{"compound": "Bi₄GeTe₇", "space_group": "No. 164", "system": "electrons", "method": "HSE06 + SOC", "Seebeck coefficient at 600 K (doping 1e+19 per cm³) [μV/K]": -75, "Seebeck coefficient at 600 K (doping 1e+20 per cm³) [μV/K]": -96}